scheelite-type YVO4 (I41/a) by PET-OMat-S (machine-learned potential) => unit cell volume (Z = 4) 292.3 Å³
Ag1 Ga1 O2 (I-42d) by PET-OMat-S (machine-learned potential) => unit cell volume (16 atoms) 225.7 Å³
NaBiF2I2 (P4mm) by PBE+D3 => unit cell volume (Z = 1) 150.5 Å³
D019 MoCo3 by EAM (force field) => unit cell volume (8 atoms) 97.70 Å³
O3 S1 (P21/c) by HSE06+D3(BJ) => unit cell volume 213.3 Å³, number of formula units Z 4
As1 Ge1 Ru6 (R-3m) by PET-OMat-S (machine-learned potential) => unit cell volume (hexagonal axes) 343.8 Å³, number of atoms in the cell 24
omega-phase FeCu2Al7 by DFT-r2SCAN => unit cell volume (40 atoms) 575.2 Å³
Ga2 Mg3 Y2 (C2/m) by DFT-r2SCAN => unit cell volume (14 atoms) 326.9 Å³